Calculated properties

- CrV(PO4)2F2 (space group P-1): r2SCAN+U electrons per atom (filled shells, Cr 3d) 3.9, band centre from the valence band top (filled shells, Cr 3d) -2.54 eV, electrons per atom (filled shells, V 3d) 2.8, band centre from the valence band top (filled shells, V 3d) -5.34 eV, electrons per atom (filled shells, P 3p) 1.0, band centre from the valence band top (filled shells, P 3p) -5.94 eV
- Ba2CaCr2O6 (space group I4/mmm): r2SCAN+U vibrational free energy (50 K) 55 meV/atom, vibrational free energy (100 K) 53 meV/atom, vibrational free energy (200 K) 43 meV/atom, vibrational free energy (298 K) 24 meV/atom, vibrational free energy (600 K) -72 meV/atom, vibrational free energy (1000 K) -257 meV/atom
- Si2Te3 (space group R-3m): rev-vdW-DF2 energy of formation 0.06 eV/atom; vs lab value: Si2Te3 (P-31c): formation enthalpy = -18.6 kcal/mol (298 K)
- IrNi2Ta (space group Cmcm), 193Ir Mössbauer spectrum: DFT-r2SCAN isomer shift against Ir metal (Ir) 1.18 mm/s
- BaP3 (space group C2/m), S incorporated on the P sublattice, 8j site at (0.08, 0.27, 0.71): DFT-HSE06 (remark: further charges may be stable) transition level above valence band (+1/-1) 0.97 eV, transition level below conduction band (+1/-1) 0.19 eV
- Y2HTe (space group P63mc): r2SCAN+rVV10 (remark: the crystal is unstable) energy given off on taking up solid Mg 0.28 eV per Mg atom
- RuCrF6 (space group R-3): r2SCAN+U site moments (Cr) 2.43 μB, site moments (Ru) -0.64 μB
- CuAl (001) on BaPd (010): r2SCAN+rVV10 work of separation 1.69 J/m², shortest distance across 2.53 Å, contact potential 2.32 eV
- BaNa2P2 (space group I4/mmm): PET-OMAD-S (machine-learned potential) bulk modulus 34 GPa
- Sr6CaSnB6O18 (space group R-3): DFT-r2SCAN volume 12.6 Å³/atom
- VTiO3 (space group R-3): r2SCAN+U bulk modulus 190 GPa
- NiZr3Y3Te2 (space group P-62m): DFT-r2SCAN (remark: metallic, and in good metals electrons carry most of the heat) bulk over shear modulus 1.55, longitudinal sound speed 4.78 km/s, transverse sound speed 2.82 km/s, mean sound speed 3.12 km/s, Debye temperature 321 K, minimum lattice thermal conductivity 0.69 W/(m K)
- SnNa4Se4 (space group P-421c): r2SCAN+rVV10 vibrational free energy (50 K) 24 meV/atom, vibrational free energy (100 K) 19 meV/atom, vibrational free energy (200 K) -5 meV/atom, vibrational free energy (298 K) -40 meV/atom, vibrational free energy (600 K) -191 meV/atom, vibrational free energy (1000 K) -451 meV/atom
- Nb4N5 (space group I4/m): DFT-r2SCAN shear modulus 171 GPa, Young's modulus 429 GPa
- Y3GeTe2 (space group Immm): r2SCAN+rVV10 elastic constant (C11) 121 GPa, elastic constant (C12) 18.7 GPa, elastic constant (C13) 58.2 GPa, elastic constant (C22) 175 GPa, elastic constant (C23) 23.2 GPa, elastic constant (C33) 111 GPa
- Na3BiSiO7C (space group P21/m): DFT-r2SCAN energy above hull 13 meV/atom, cohesive energy 4.95 eV/atom, density 4.20 g/cm³, formation energy with spin-orbit coupling -2.017 eV/atom
- TiCr5La5BaO18 (space group P3): DFT-HSE06 sizes of the largest moments within atomic spheres (Cr) 2.42 μB
- MnK3Cs3Cl8 (space group R-3m): r2SCAN+U+rVV10 other spins edge below the valence band top 0.91 eV, other spins edge above the conduction band bottom 0.20 eV
- Cu2SrO2 (space group I41/amd), -0.8% uniaxial deformation along [110]: r2SCAN+D4 energy relative to the unstrained cell 0.176 meV/atom, uniaxial stress, positive in tension -0.491 GPa
- Nb2Ti2C3N (space group R-3m), Hf incorporated on the Ti sublattice, 1 of 8 replaced: vdW-DF3-opt1 density of states within about 0.4 eV of the Fermi level 0.346 states/eV per atom
- AlPtHf (space group P-62c): the RPA on formation and cohesion (on r2SCAN's orbitals) cohesive energy by the RPA 6.10 eV per atom, formation energy by the RPA -1.05 eV per atom
- CoPtSi4 (space group R-3m): DFT-r2SCAN energy of formation -0.43 eV/atom
- Nb2Fe2La2Ca3As2N6S (space group I4/mmm): DFT-PBEsol density 5.61 g/cm³, energy above competing phases 28 meV/atom, states at Fermi level 0.10 per eV per atom
- CuSrLi3N2 (space group I41md): DFT-r2SCAN field gradient Vzz (Sr) -9.08 ×10²¹ V/m², field gradient's asymmetry (Sr) 0.60, quadrupole coupling size (Sr) 67.0 MHz, highest NQR line (Sr) 10.8 MHz, field gradient Vzz (Cu) -8.86 ×10²¹ V/m², field gradient's asymmetry (Cu) 0.10